First-principles data

Crystal  Symmetry  Theory  Remark  Energy of mixing from SrGe2Br6 and SrGe2I6 in the C2/m structure [meV/atom]
BrGe<sub>2</sub>I<sub>5</sub>Sr  Cm, monoclinic  LDA  doubtful: it includes the strain energy of another functional's geometry  16.94